Calculated properties

We ran r2SCAN+rVV10 on In4Sb3As in P-43m and found that its reflectance at a wavelength of 450 nm is 39 %, its reflectance at a wavelength of 550 nm is 39 %, its reflectance at a wavelength of 633 nm is 40 % and its reflectance at a wavelength of 650 nm is 41 %.
We ran DFT-r2SCAN on D1a MoNi4 and found that its reflectance at a wavelength of 450 nm is 69 %, its reflectance at a wavelength of 550 nm is 69 %, its reflectance at a wavelength of 633 nm is 67 % and its reflectance at a wavelength of 650 nm is 66 %.
We ran DFT-r2SCAN on CuAg4In in P4/mmm and found that its reflectance at a wavelength of 450 nm is 71 %, its reflectance at a wavelength of 550 nm is 74 %, its reflectance at a wavelength of 633 nm is 74 % and its reflectance at a wavelength of 650 nm is 76 %.
We ran DFT-r2SCAN on Gd2RuPt in P4/mmm and found that its reflectance at a wavelength of 450 nm is 46 %, its reflectance at a wavelength of 550 nm is 54 %, its reflectance at a wavelength of 633 nm is 56 % and its reflectance at a wavelength of 650 nm is 56 %.
When Y2ScAl in P4/mmm is calculated with DFT-r2SCAN, the reflectance at a wavelength of 450 nm is 47 %, the reflectance at a wavelength of 550 nm is 55 %, the reflectance at a wavelength of 633 nm is 60 % and the reflectance at a wavelength of 650 nm is 62 %.
We ran r2SCAN+rVV10 on La2PI2 in P-3m1 and found that its reflectance at a wavelength of 450 nm is 21 %, its reflectance at a wavelength of 550 nm is 17 %, its reflectance at a wavelength of 633 nm is 18 % and its reflectance at a wavelength of 650 nm is 19 %.
We ran DFT-r2SCAN on palladium triphosphide in Im-3 and found that its reflectance at a wavelength of 450 nm is 51 %, its reflectance at a wavelength of 550 nm is 57 %, its reflectance at a wavelength of 633 nm is 50 % and its reflectance at a wavelength of 650 nm is 48 %.
When LaLuO2 in R-3m is calculated with DFT-r2SCAN, the reflectance at a wavelength of 450 nm is 49 %, the reflectance at a wavelength of 550 nm is 70 %, the reflectance at a wavelength of 633 nm is 73 % and the reflectance at a wavelength of 650 nm is 73 %.
When Zr3TiC2Se2 in P3m1 is calculated with DFT-r2SCAN, the reflectance at a wavelength of 450 nm is 33 %, the reflectance at a wavelength of 550 nm is 39 %, the reflectance at a wavelength of 633 nm is 48 % and the reflectance at a wavelength of 650 nm is 49 %.
We ran r2SCAN+rVV10 on In3SnBi4 in C2/m and found that its reflectance at a wavelength of 450 nm is 73 %, its reflectance at a wavelength of 550 nm is 76 %, its reflectance at a wavelength of 633 nm is 75 % and its reflectance at a wavelength of 650 nm is 75 %.
We ran DFT-r2SCAN on Y5Ir4Sn in P4/mmm and found that its reflectance at a wavelength of 450 nm is 39 %, its reflectance at a wavelength of 550 nm is 49 %, its reflectance at a wavelength of 633 nm is 59 % and its reflectance at a wavelength of 650 nm is 61 %.
When VMnIrZn in F-43m is calculated with DFT-r2SCAN, the reflectance at a wavelength of 450 nm is 50 %, the reflectance at a wavelength of 550 nm is 51 %, the reflectance at a wavelength of 633 nm is 46 % and the reflectance at a wavelength of 650 nm is 46 %.
When Sc2Zr5In in Amm2 is calculated with DFT-r2SCAN, the reflectance at a wavelength of 450 nm is 55 %, the reflectance at a wavelength of 550 nm is 55 %, the reflectance at a wavelength of 633 nm is 57 % and the reflectance at a wavelength of 650 nm is 57 %.
We ran DFT-r2SCAN on ordered Hf0.5Zr0.5Ir in Cmcm and found that its reflectance at a wavelength of 450 nm is 46 %, its reflectance at a wavelength of 550 nm is 50 %, its reflectance at a wavelength of 633 nm is 52 % and its reflectance at a wavelength of 650 nm is 53 %.
When La2Au6Ge3 in P-62m is calculated with DFT-r2SCAN, the reflectance at a wavelength of 450 nm is 47 %, the reflectance at a wavelength of 550 nm is 51 %, the reflectance at a wavelength of 633 nm is 52 % and the reflectance at a wavelength of 650 nm is 53 %.
When WPt8Zn2 in C2/m is calculated with DFT-r2SCAN, the reflectance at a wavelength of 450 nm is 64 %, the reflectance at a wavelength of 550 nm is 65 %, the reflectance at a wavelength of 633 nm is 64 % and the reflectance at a wavelength of 650 nm is 64 %.
When BaPdGaAl in R3m is calculated with DFT-r2SCAN, the reflectance at a wavelength of 450 nm is 31 %, the reflectance at a wavelength of 550 nm is 48 %, the reflectance at a wavelength of 633 nm is 51 % and the reflectance at a wavelength of 650 nm is 51 %.
We ran DFT-r2SCAN on Nd5Co21B4 in P6/mmm and found that its reflectance at a wavelength of 450 nm is 54 %, its reflectance at a wavelength of 550 nm is 58 %, its reflectance at a wavelength of 633 nm is 59 % and its reflectance at a wavelength of 650 nm is 60 %.
When Ca4HfNb3N8 in R-3m is calculated with DFT-r2SCAN, the reflectance at a wavelength of 450 nm is 30 %, the reflectance at a wavelength of 550 nm is 26 %, the reflectance at a wavelength of 633 nm is 14 % and the reflectance at a wavelength of 650 nm is 13 %.
When ZrTaAlC in P-3m1 is calculated with DFT-r2SCAN, the reflectance at a wavelength of 450 nm is 44 %, the reflectance at a wavelength of 550 nm is 43 %, the reflectance at a wavelength of 633 nm is 46 % and the reflectance at a wavelength of 650 nm is 47 %.
We ran DFT-r2SCAN on Ti3Pd12Al in P4/mmm and found that its reflectance at a wavelength of 450 nm is 60 %, its reflectance at a wavelength of 550 nm is 66 %, its reflectance at a wavelength of 633 nm is 68 % and its reflectance at a wavelength of 650 nm is 67 %.
We ran DFT-r2SCAN on ZrNb3V8 in P3m1 and found that its reflectance at a wavelength of 450 nm is 61 %, its reflectance at a wavelength of 550 nm is 65 %, its reflectance at a wavelength of 633 nm is 64 % and its reflectance at a wavelength of 650 nm is 64 %.
We ran DFT-r2SCAN on La2SnO2 in I4/mmm and found that its reflectance at a wavelength of 450 nm is 29 %, its reflectance at a wavelength of 550 nm is 12 %, its reflectance at a wavelength of 633 nm is 36 % and its reflectance at a wavelength of 650 nm is 47 %.
When Ti3VRu2 in P4/mmm is calculated with DFT-r2SCAN, the reflectance at a wavelength of 450 nm is 56 %, the reflectance at a wavelength of 550 nm is 58 %, the reflectance at a wavelength of 633 nm is 57 % and the reflectance at a wavelength of 650 nm is 56 %.